Computed values

Q: What does r²SCAN give for AlB2-type ZrB₂ (space group P6/mmm)?
A: The unscreened plasma energy of free electrons is 4.53 eV, the least unscreened plasma energy over polarisations is 4.39 eV, the lowest plasmon is 20.82 eV, the sunlight absorbed by an opaque piece is 45 %, the daylight through a 10 nm film is 21 % and the width of hyperbolic range is 0.00 eV.

Q: What does r²SCAN give for NbCd3 (space group Pm-3m)?
A: The unscreened plasma energy of free electrons is 3.91 eV, the lowest plasmon is 11.82 eV, the sunlight absorbed by an opaque piece is 54 %, the daylight through a 10 nm film is 29 % and the mean interband ε2 from 800 to 2500 nm is 18.

Task: estimate the r²SCAN result for Cu9Zn2Ga (space group P4/mmm).
Answer: unscreened plasma energy of free electrons 8.35 eV, least unscreened plasma energy over polarisations 8.15 eV, lowest plasmon 12.29 eV, plasmonic quality −ε1/ε2 at 633 nm 3.1, sunlight absorbed by an opaque piece 18 % and daylight through a 10 nm film 46 %

Task: estimate the r²SCAN result for ScMoSi (space group Pnma).
Answer: unscreened plasma energy of free electrons 2.92 eV, least unscreened plasma energy over polarisations 2.35 eV, lowest plasmon 18.39 eV, sunlight absorbed by an opaque piece 47 %, daylight through a 10 nm film 20 % and width of hyperbolic range 0.00 eV

Task: estimate the r²SCAN result for Au₂MnSn (space group P4/mmm).
Answer: unscreened plasma energy of free electrons 6.18 eV, least unscreened plasma energy over polarisations 5.62 eV, lowest plasmon 11.46 eV, plasmonic quality −ε1/ε2 at 633 nm 0.62, sunlight absorbed by an opaque piece 30 % and daylight through a 10 nm film 19 %

Q: What does r2SCAN+rVV10 give for Pt3Te8 (space group R-3)?
A: The unscreened plasma energy of free electrons is 3.97 eV, the least unscreened plasma energy over polarisations is 3.59 eV, the plasmonic quality −ε1/ε2 at 633 nm is 0.27, the sunlight absorbed by an opaque piece is 38 %, the daylight through a 10 nm film is 25 % and the mean interband ε2 from 800 to 2500 nm is 44.

Task: estimate the r²SCAN result for Nb6VW2 (space group C2/m).
Answer: unscreened plasma energy of free electrons 6.31 eV, least unscreened plasma energy over polarisations 5.51 eV, lowest plasmon 10.70 eV, plasmonic quality −ε1/ε2 at 633 nm 0.14, sunlight absorbed by an opaque piece 32 % and daylight through a 10 nm film 18 %

Q: What does r²SCAN give for BaZnGa₂Si (space group Imm2)?
A: The unscreened plasma energy of free electrons is 3.66 eV, the least unscreened plasma energy over polarisations is 2.83 eV, the lowest plasmon is 12.39 eV, the sunlight absorbed by an opaque piece is 43 %, the daylight through a 10 nm film is 17 % and the width of hyperbolic range is 0.16 eV.

Task: estimate the r²SCAN result for MgTiCoPt (space group F4̄3m).
Answer: unscreened plasma energy of free electrons 3.50 eV, lowest plasmon 14.19 eV, sunlight absorbed by an opaque piece 46 %, daylight through a 10 nm film 16 % and mean interband ε2 from 800 to 2500 nm 22

Q: What does r²SCAN give for Ca₄In₃Ge (space group Pmm2)?
A: The unscreened plasma energy of free electrons is 3.37 eV, the least unscreened plasma energy over polarisations is 1.42 eV, the lowest plasmon is 11.46 eV, the sunlight absorbed by an opaque piece is 47 %, the daylight through a 10 nm film is 28 % and the width of hyperbolic range is 0.73 eV.

Q: What does r²SCAN give for IrAuZn2 (space group P4/mmm)?
A: The unscreened plasma energy of free electrons is 5.88 eV, the least unscreened plasma energy over polarisations is 5.43 eV, the lowest plasmon is 16.21 eV, the plasmonic quality −ε1/ε2 at 633 nm is 0.53, the sunlight absorbed by an opaque piece is 37 % and the daylight through a 10 nm film is 28 %.

Task: estimate the r²SCAN result for TaFe3 (space group Fm-3m).
Answer: unscreened plasma energy of free electrons 5.39 eV, lowest plasmon 11.41 eV, sunlight absorbed by an opaque piece 42 %, daylight through a 10 nm film 19 % and mean interband ε2 from 800 to 2500 nm 27